| formula | space group | method | remark | result |
|---|---|---|---|---|
| PdAuF5 | P-1 | r²SCAN shifted to the HSE06 gap | - | calculated absorption onset relative to the band gap 0.28 eV; direct absorption onset at α = 10 μm⁻¹ 2.39 eV; optical absorption coefficient for vertical transitions at a wavelength of 589 nm 0.28 per μm; ideal solar cell efficiency for a 0.5 μm thick absorber with direct absorption only 17.2 % |
| KCmS4 | P4/nbm | r²SCAN shifted to the HSE06 gap | - | calculated absorption onset relative to the band gap 0.79 eV; direct absorption onset at α = 10 μm⁻¹ 3.32 eV; optical absorption coefficient for vertical transitions at a wavelength of 589 nm 0.00 per μm; ideal solar cell efficiency for a 0.5 μm thick absorber with direct absorption only 4.4 % |
| YZn3As3 | Ama2 | r²SCAN shifted to the HSE06 gap | - | calculated absorption onset relative to the band gap 1.05 eV; direct absorption onset at α = 10 μm⁻¹ 2.18 eV; optical absorption coefficient for vertical transitions at a wavelength of 589 nm 6.0 per μm; ideal solar cell efficiency for a 0.5 μm thick absorber with direct absorption only 8.7 % |
| monoclinic Cs₂Pb₂S₂Te | C2/m | r²SCAN+rVV10 shifted to the HSE06 gap | - | calculated absorption onset relative to the band gap 0.41 eV; direct absorption onset at α = 10 μm⁻¹ 2.11 eV; ideal solar cell efficiency for a 0.5 μm thick absorber with direct absorption only 18.2 % |
| orthorhombic AsHgLi | Fddd | r²SCAN shifted to the HSE06 gap | - | calculated absorption onset relative to the band gap 1.11 eV; direct absorption onset at α = 10 μm⁻¹ 2.39 eV; optical absorption coefficient for vertical transitions at a wavelength of 589 nm 2.8 per μm; ideal solar cell efficiency for a 0.5 μm thick absorber with direct absorption only 7.9 % |
| monoclinic lutetium nickelate | - | r²SCAN+U shifted to the HSE06 gap | - | calculated absorption onset relative to the band gap 0.16 eV; direct absorption onset at α = 10 μm⁻¹ 1.55 eV; optical absorption coefficient for vertical transitions at a wavelength of 589 nm 49 per μm; ideal solar cell efficiency for a 0.5 μm thick absorber with direct absorption only 28.1 % |
| orthorhombic As₂PRb₂ | Fmmm | r²SCAN+rVV10 shifted to the HSE06 gap | - | calculated absorption onset relative to the band gap 0.38 eV; direct absorption onset at α = 10 μm⁻¹ 1.72 eV; ideal solar cell efficiency for a 0.5 μm thick absorber with direct absorption only 22.7 % |
| orthorhombic BrCN₃Pr₂ | Cmmm | r²SCAN shifted to the HSE06 gap | 4f levels left out | calculated absorption onset relative to the band gap 0.80 eV; direct absorption onset at α = 10 μm⁻¹ 4.36 eV; optical absorption coefficient for vertical transitions at a wavelength of 589 nm 0.00 per μm; ideal solar cell efficiency for a 0.5 μm thick absorber with direct absorption only 1.8 % |